DFT (r2SCAN) run on orthorhombic Y5RuSn2 (space group Pnma) finished: volume = 27 Å³ per atom
r2SCAN with HSE06 band edges run on stannite Ag2ZnSnS4, Zn_Sn center, under the most favorable growth conditions for the defect finished: formation energy with Fermi level at valence band top (charge -2) = 2.95 eV
r2SCAN+rVV10 run on FrAuPaTe3 (space group Cmcm) finished: electron mass (along a) = 3.0 m_e, electron mass (along c) = 32 m_e, electron mass (along b) = 36 m_e
r2SCAN+rVV10 shifted to the HSE06 gap run on K2Ba2O3 (space group C2/m) finished: theoretical onset above band gap = 0.45 eV, onset of direct absorption at 10 per μm = 3.47 eV, direct absorption at 589 nm = 0.00 per μm, efficiency of an ideal solar cell 0.5 μm thick by direct absorption = 6.9 %
hybrid DFT (HSE06) run on Mn2FeIr2CoAl2 (space group P-4m2) finished: magnetic moment = 1.5 μB per atom
r2SCAN+rVV10 run on cubic ErAuSn(100) grown on tetragonal InGaSb2(100) [zincblende (110)] finished: work of separation = 1.14 J/m², shortest distance across = 2.76 Å, interface dipole = -0.63 eV
r2SCAN+rVV10 run on Rb2ScPuS4 (space group P2/m) finished: nearest neighbours (Sc–S) = 2.63 Å, nearest neighbours (Pu–S) = 2.79 Å, nearest neighbours (Rb–S) = 3.24 Å
r2SCAN+rVV10 run on ScAsS3 (space group Pnma) finished: electron mass (along b) = 0.18 m_e, electron mass (along c) = 8.3 m_e, electron mass (along a) = 16 m_e